orthorhombic WO3 (No. 57) by HSE -> unit-cell volume (Z = 4) 222.1 Å³
1T-PdTe2 by GGA-PBE -> unit cell volume 77.96 Å³, number of formula units Z 1
tetragonal Sc4ZrCd5 (No. 123) by HSE -> cell volume 219.5 Å³, number of atoms in the cell 10, volume per atom 21.95 Å³
tetragonal Ru2GeSn (No. 123) by LDA -> cell volume V 59.29 Å³, number of formula units Z 1, volume per atom 14.82 Å³
rhombohedral InAlO3 (No. 161) by GGA-PBEsol -> volume of the conventional unit cell (hexagonal axes, Z = 6) 306.4 Å³, volume per atom 10.21 Å³
trigonal Ta2NbC3 (No. 164) by GGA-PBE -> unit cell volume (Z = 1) 67.46 Å³
hexagonal SrCu (No. 194) by r²SCAN -> cell volume V (Z = 4) 249.0 Å³, volume per atom 31.13 Å³
orthorhombic LiGe2N3 (No. 36) by r²SCAN -> volume of the conventional unit cell (Z = 12) 790.6 Å³, volume per atom 10.98 Å³
cubic perovskite LiSrH3 by GGA-PBEsol -> cell volume V (Z = 1) 53.42 Å³, volume per atom 10.68 Å³
NbTi3Si4 (Pmmm) by PET-OMAD-S (machine-learned potential) -> volume of the unit cell (Z = 1) 116.4 Å³, volume per atom 14.55 Å³
monoclinic Ga2Al2N3P (No. 6) by GGA-PBEsol -> cell volume 103.5 Å³, number of formula units Z 1
cubic Zr3Al2O (No. 213) by r2SCAN+rVV10 -> volume of the unit cell 397.4 Å³, number of atoms in the cell 24
tetragonal ZrTa2Ga4 (No. 139) by MS2 -> unit cell volume 235.0 Å³, number of formula units Z 2
monoclinic CaSc2ThO6 (No. 11) by r²SCAN -> volume of the conventional unit cell (Z = 2) 257.0 Å³
monoclinic BiAs3S6 (No. 11) by r2SCAN+D3(BJ) -> unit cell volume (Z = 2) 452.4 Å³
Sc6FeAs2 (P-62m) by r²SCAN -> cell volume (9 atoms) 179.7 Å³, volume per atom 19.97 Å³
orthorhombic GaVS4 (No. 65) by GGA-PBEsol -> volume of the conventional unit cell 219.6 Å³, number of formula units Z 2
cubic InAl3As4 (No. 215) by GFN1-xTB (tight binding) -> volume of the unit cell 181.2 Å³, number of formula units Z 1, volume per atom 22.64 Å³
trigonal Ti2C (No. 164) by GGA-PBEsol -> unit-cell volume 38.85 Å³, number of atoms in the cell 3
MnOBr (P21/m) by r2SCAN+rVV10 -> volume of the conventional unit cell 109.1 Å³, number of formula units Z 2, volume per atom 18.18 Å³
NaAg3Sr2S4 (Cm) by r²SCAN -> volume of the unit cell (Z = 2) 454.7 Å³, volume per atom 22.73 Å³
tetragonal YFe2B2 (No. 139) by r²SCAN -> unit cell volume 119.2 Å³, number of formula units Z 2
orthorhombic Hf2TaNbC4 (No. 25) by r²SCAN -> unit-cell volume 94.21 Å³, number of formula units Z 1
orthorhombic SrAu5Al2 (No. 71) by r²SCAN -> cell volume 325.1 Å³, number of atoms in the cell 16
Eu2Pd5AuH (Pmmm) by r²SCAN -> unit-cell volume 147.9 Å³, number of atoms in the cell 9
ZnCdO2 (Cm) by CHGNet 0.3.0 (machine-learned potential) -> unit cell volume 348.7 Å³, number of atoms in the cell 24
orthorhombic Zn4SnS3Se2 (No. 44) by PET-OMAD-S (machine-learned potential) -> unit-cell volume 364.1 Å³, number of atoms in the cell 20
rhombohedral HgIn (No. 166) by PET-OMAD-S (machine-learned potential) -> volume of the unit cell (hexagonal axes, Z = 3) 147.2 Å³, volume per atom 24.53 Å³
triclinic LaAg2ZnF8 (No. 2) by r²SCAN -> conventional cell volume (12 atoms) 170.3 Å³
rhombohedral Ta2NbCo9 (No. 160) by GGA-PBEsol -> volume of the unit cell (hexagonal axes, Z = 3) 414.7 Å³, volume per atom 11.52 Å³
LuYAl2O6 (P-3m1) by optB88-vdW -> unit cell volume (10 atoms) 118.5 Å³, volume per atom 11.85 Å³
orthorhombic CdGePSb (No. 24) by r²SCAN -> unit cell volume 427.5 Å³, number of atoms in the cell 16, volume per atom 26.72 Å³